DFT results

Task: estimate the r2SCAN+rVV10 result for AuThN (R-3m).
Answer: ρ 11.89 g/cm3 and E$_{coh}$ 6.35 eV atom⁻¹